Computed values

We ran r²SCAN on Ga4AlP2As3 in R3m (-3% biaxial strain in the (0001) plane) and found that its lowest optical phonon at the zone centre (negative if imaginary) is 47.55 cm⁻¹.
When AgSi2P3 in Imm2, orthorhombic is calculated with PET-OMat-S+D3(BJ) (machine-learned potential), the lowest optical phonon at the zone centre (negative if imaginary) is 60.40 cm⁻¹.
When GaInNa2S4 in I-42m, tetragonal is calculated with LDA, the lowest optical phonon at the zone centre (negative if imaginary) is 69.92 cm⁻¹, the mean electronic relative permittivity is 4.733 and the long-wavelength refractive index (mean over directions) is 2.176.
We ran MACE-MPA-0 (machine-learned potential) on In2CuGa3O6 in C2/m (-1.5% biaxial strain in the (001) plane) and found that its lowest optical phonon at the zone centre (negative if imaginary) is 60.57 cm⁻¹.
When SnCu2Au in P3m1, trigonal is calculated with PBEsol, the lowest optical phonon at the zone centre (negative if imaginary) is 40.52 cm⁻¹.
When Ag4PdSr in P-6m2, hexagonal (-1% (10-10) biaxial strain) is calculated with PET-OMAD-S (machine-learned potential), the lowest optical phonon at the zone centre (negative if imaginary) is 53.49 cm⁻¹.
When Mo5V3 in P4/mmm, tetragonal (-1.5% (001) biaxial strain) is calculated with PBEsol, the lowest optical phonon at the zone centre (negative if imaginary) is 74.35 cm⁻¹.
We ran LDA on CuCsSe in Cmcm, orthorhombic (+2.4% [100] uniaxial strain) and found that its lowest optical phonon at the zone centre (negative if imaginary) is 20.01 cm⁻¹.
We ran r²SCAN+D3(BJ) on Ta3ZrSi4Te4 in I4mm, tetragonal (+2.4% (001) biaxial strain) and found that its lowest optical phonon at the zone centre (negative if imaginary) is 70.34 cm⁻¹.
When Ga4InSb5 in R3m, rhombohedral (at a pressure of 1.5 GPa) is calculated with PET-OMAD-S (machine-learned potential), the lowest optical phonon at the zone centre (negative if imaginary) is 25.53 cm⁻¹.
We ran r²SCAN on Li2YBiTe4 in P2/m and found that its lowest optical phonon at the zone centre (negative if imaginary) is 34.21 cm⁻¹, its mean electronic relative permittivity is 10.04 and its long-wavelength refractive index (mean over directions) is 3.169.
We ran LDA on TiGe3 in I4/mmm, tetragonal and found that its lowest optical phonon at the zone centre (negative if imaginary) is 44.13 cm⁻¹.
When BaAu2Sn2 in I4/mmm (+4.5% shear strain between [110] and [001]) is calculated with MACE-MPA-0 (machine-learned potential), the lowest optical phonon at the zone centre (negative if imaginary) is 36.76 cm⁻¹.
We ran PBEsol on Cu3O in P-31m, trigonal (at a pressure of 6 GPa) and found that its lowest optical phonon at the zone centre (negative if imaginary) is 107.0 cm⁻¹.
When Sc3In3ZrSe8 in R-3m is calculated with PET-OMAD-S+D3(BJ) (machine-learned potential), the lowest optical phonon at the zone centre (negative if imaginary) is 44.87 cm⁻¹.
When FeBaO3 in Pm-3m, cubic (-1.5% (001) biaxial strain) is calculated with HSE06, the lowest optical phonon at the zone centre (negative if imaginary) is 71.16 cm⁻¹.
We ran rVV10 on PdNO2Cl6 in Cmmm, orthorhombic (at a pressure of 1.5 GPa) and found that its lowest optical phonon at the zone centre (negative if imaginary) is -72.70 cm⁻¹.
When L12 Ni3Sn in Pm-3m (+1.5% biaxial strain in the (001) plane) is calculated with PBEsol, the lowest optical phonon at the zone centre (negative if imaginary) is 136.8 cm⁻¹.
We ran HSE06 on TlNa2KBrCl3 in Pm, monoclinic ((001) in-plane biaxial strain of +3%, no out-of-plane cell relaxation) and found that its lowest optical phonon at the zone centre (negative if imaginary) is 39.72 cm⁻¹.
When Ni2RuW in I-4m2, tetragonal is calculated with PBEsol, the lowest optical phonon at the zone centre (negative if imaginary) is 150.6 cm⁻¹, the resistivity from phonons at 300 K (in the basal plane) is 22.87 μΩ cm, the resistivity from phonons at 300 K (along c) is 16.69 μΩ cm, the electron-phonon coupling constant λ is 0.326 and the electrons' mean free path at 300 K is 5.734 nm.
When Lu2N in R-3m, rhombohedral is calculated with r²SCAN+D3(BJ), the lowest optical phonon at the zone centre (negative if imaginary) is 32.85 cm⁻¹.
We ran MACE-MPA-0 (machine-learned potential) on PbMgSSe in Cm and found that its lowest optical phonon at the zone centre (negative if imaginary) is -53.85 cm⁻¹.
When AlGaBeTe4 in I-4, tetragonal (+1.6% (001) biaxial strain) is calculated with HSE06, the lowest optical phonon at the zone centre (negative if imaginary) is 73.16 cm⁻¹.
When In3Ga2AlSb6 in C222 is calculated with PBEsol, the lowest optical phonon at the zone centre (negative if imaginary) is 42.08 cm⁻¹, the mean lattice thermal conductivity at 300 K is 10.15 W/(m K) and the mean lattice thermal conductivity at 300 K with a single isotope of each element is 10.21 W/(m K).